formula  space group  functional  BSE-calculated cross-section σ at the first peak of the phosphorus K-edge NEXAFS spectrum [Mb]
K2P2S6  Immm, No. 71  the Bethe-Salpeter equation for an X-ray absorption spectrum (on r2SCAN's bands)  0.51